DFT results

Task: estimate the r²SCAN+U+rVV10 result for CaMn2O4 (Cmcm).
Answer: D_calc 4.80 g cm⁻³ and ΔE vs. competing phases 43 meV per atom
Experiment gives CaMn2O4 (marokite, Pbcm) a density of 4.64 g/cm³ (single crystal).

Q: What does DFT (r2SCAN) give for ScO(OH)·H2O (P21)?
A: The D_calc is 2.40 g cm⁻³, the ΔE vs. competing phases is 25 meV per atom and the atomisation energy per atom is 4.83 eV atom⁻¹.
Experiment gives Sc(OH)3 (Im-3) a density of 2.65 g/cm³.